r²SCAN+U gives the (011) facet of manganese(II) phosphate [P21/c] a surface ionization energy of 6.26 eV. r²SCAN with HSE06's shift gives amorphous Ge0.22As0.14Te0.11Se0.53 (remark: a learned potential made the glass; this method failed a lab check: Tauc gap, between like materials) a computed optical band gap (Tauc) of 1.461 eV. DFT (r2SCAN) gives Fe6 Hf1 Sn6 [P6/mmm] an elastic modulus c11 of 220 GPa, an elastic modulus c12 of 72.8 GPa, an elastic modulus c13 of 51.6 GPa, an elastic modulus c33 of 236 GPa and an elastic modulus c44 of 47.6 GPa. Boltzmann equation in r²SCAN+U predicts that Cu1 Lu3 O6 [P-1] has a κ_C/(κ_P + κ_C) at T = 300 K (r2SCAN+U phonon BTE) of 4.21 %, an average phonon linewidth-to-frequency ratio at 300 K from the Boltzmann transport equation with r2SCAN+U of 2.70 % and an isotropically averaged lattice contribution to the thermal conductivity at 300 K (DFT+U, r2SCAN functional) of 7.66 W/m-K. DFT (r2SCAN) gives NbMo [Cmmm] a Mo quadrupolar coupling constant C_Q (absolute value) of 1.34 MHz and a position of the highest-frequency peak in the molybdenum NQR spectrum of 0.394 MHz. r²SCAN+rVV10 predicts that K1 Np1 Po2 [R-3m] has a cohesion energy of 3.84 eV per atom, a volumetric mass density of 7.34 g/cm3 and a DFT+SOC formation energy of -0.967 eV per atom. r²SCAN+U+rVV10 predicts that Cl6 Tl1 V1 Y1 [P-31c] has a nearest-neighbour V–Cl distance of 2.50 Å, a nearest-neighbour Y–Cl distance of 2.64 Å and a nearest-neighbour Tl–Cl distance of 3.15 Å. DFT (r2SCAN) gives the (001) facet of Au1 Cu2 Ti1 [Pmmn] an E_surf of 1.75 J m-2. DFT (r2SCAN) predicts that Ba3 Lu1 S6 Y1 [R-3c] has an electronic band gap at the r2SCAN level without SOC of 2.61 eV. DFT (r2SCAN) gives Au2 Ca5 Pd2 [Cmce] a bulk resistivity times mean free path along the axis where the product is largest of 27.4 ×10⁻¹⁶ Ω m². r²SCAN+U predicts that F6 Fe1 Fr1 Mn1 [Imma] has an electron effective mass m_e* along the b direction of 3.6 m_e, an electron m* (∥ c) of 12 m_e and an effective electron mass in the a direction of 23 m_e. DFT (r2SCAN) predicts that Ag1 F8 Na2 Ti1 [Cmmm] has a computed smallest direct gap of 1.33 eV. TPSS predicts that Bi1 I6 In2 Rb1 [R3] (remark: doubtful: it includes the strain energy of another functional's geometry) has a formation energy per atom of -0.75 eV per atom. vdW-DF3-opt2 gives La1 P1 Pd1 [P63/mmc] a V/N of 20.9 Å^3/atom. DFT (r2SCAN) predicts that Cu1 Pd3 Sn4 Y2 [P-4m2] has an interband ε_2 at 0.5 eV of 41, an interband ε_2 at 0.75 eV of 34, an interband ε_2 at 1 eV of 25, an interband ε_2 at 1.25 eV of 17, an interband ε_2 at 1.5 eV of 15 and an interband ε_2 at 2 eV of 12. r²SCAN+SOC gives electron carriers in La2 O4 Se1 Si1 [Pbcm] (remark: The electrons are so heavy that they may hop rather than move in bands, which the calculation assumes) a maximum PF/τ at 300 K of 2.6 ×10¹⁰ W/(m K² s), a maximum PF/τ at 600 K of 2.5 ×10¹⁰ W/(m K² s) and a maximum PF/τ at 900 K of 2.0 ×10¹⁰ W/(m K² s). DFT (r2SCAN) gives Eu1 P2 Pa1 [R-3m] a mean Bader effective charge Q_B of Eu of 1.40 e, a mean Bader effective charge Q_B of Pa of 1.91 e and a mean Bader effective charge Q_B of P of -1.65 e. DFT (r2SCAN) gives Sc3PdGaAl2Ge2 [Amm2] a V_zz(Ge) of -7.68 ×10²¹ V/m², a quadrupole asymmetry parameter for germanium of 0.47, a Ge quadrupolar coupling constant C_Q (absolute value) of 36.4 MHz and a position of the highest-frequency peak in the germanium NQR spectrum of 5.96 MHz. DFT (r2SCAN) gives Ag2 Mg2 Sr1 [I4/mmm] an interband ε_2 at 3 eV of 3.5 and an interband ε_2 at 5 eV of 2.6. r²SCAN+rVV10 predicts that a freestanding sheet of In2 S1 Se2 [C2/m] (1-layer) has a formation energy per atom of -0.64 eV per atom. DD-r²SCANH predicts that Ge1 Pd1 S4 [C2/m] has a computed direct gap E_g,dir of 1.457 eV. r²SCAN+D3(BJ) gives Au1 Cs3 K2 Sb2 [R-3m] a lowest optical phonon frequency at Γ (imaginary shown as negative) of 36.78 cm-1, a mean electronic dielectric constant ε_∞ of 6.272 and a static refractive index n(0) averaged over directions of 2.504. DFT (r2SCAN) predicts that Ir1 Sb1 Se1 [Pca21] has a B/G of 1.58, a longitudinal acoustic velocity of 4.93 km/s, a shear sound velocity of 2.89 km/s, a Debye velocity of 3.21 km/s, a θ_D of 351 K and a theoretical minimum κ_L of 0.81 W/m-K. DFT (r2SCAN) gives Mg3P2 [P42/nmc] (at 600 K) a cubic anharmonic force as a percentage of the harmonic force at classical thermal displacements of 27, a percentage of the inverse lifetime of heat-carrying phonons due to four-phonon collisions of 9 and a percentage of lattice thermal conductivity from wave-like tunnelling of 23. r²SCAN+rVV10 gives P213 CoSi(100) on I4/mmm Ca4Sb2O(001) (remark: this method failed a lab check: work of separation) a W_sep of 1.36 J m-2. DFT (r2SCAN) gives a pair made of an O vacancy defect and an O vacancy defect in hexagonal lanthanum oxide (remark: v_O–v_O(+4) may not be converged) a transition level ε(4+/3+) measured from the VBM of 2.35 eV. hybrid DFT (HSE06) gives C4 Si3 Ti1 [P-4m2] a computed direct gap E_g,dir of 2.216 eV. DD-RSH-CAM predicts that an Al-on-Mg substitution in Hg1 Mg2 Se3 [Cc] (Wyckoff position 4a (0, 0.08, 0)) has a transition level ε(+/0) measured from the VBM of 2.81 eV and a transition level ε(+/0) measured down from the CBM of 0.03 eV. DFT (r2SCAN) predicts that Ir1 Mo1 Ta1 Zr1 [F-43m] has a formation energy per atom of -0.55 eV per atom. DFT (r2SCAN) gives a pair made of the Li interstitial and a Si vacancy in silicon-I (remark: the atom fills the vacancy) a complex binding energy for Vac_{Si}^{-} + Li_{i}^{+} -> (Vac_{Si}–Li_{i})^{0} (isolated defects minus complex) of 1.07 eV. DFT (r2SCAN) predicts that Co1 Ga2 Pt1 [P4/mmm] has a magnetic moment on the cobalt atom of 1.10 Bohr magnetons and a magnetic moment on the platinum atom of 0.06 Bohr magnetons. DFT (r2SCAN) gives betaII-lithium zinc silicate (absolute temperature 300 K) a lattice thermal conductivity along the a axis of 19 W/m-K, a b-axis lattice thermal conductivity of 11 W/m-K and a κ_L along c of 17 W/m-K.